BrCl2 (Cmce); r2SCAN+rVV10; Vzz(Cl): 54.40 10²¹ V/m²; Cl quadrupolar asymmetry parameter ηQ: 0.07; pure quadrupole resonance frequency of ³⁵Cl: 53.77 MHz; ³⁵Cl quadrupolar coupling constant CQ: 107.47 MHz
hexagonal HCl (No. 176); r2SCAN+rVV10; Vzz(Cl): 29.87 10²¹ V/m²; Cl quadrupolar asymmetry parameter ηQ: 0.11; pure quadrupole resonance frequency of ³⁵Cl: 29.56 MHz; ³⁵Cl quadrupolar coupling constant CQ: 59.01 MHz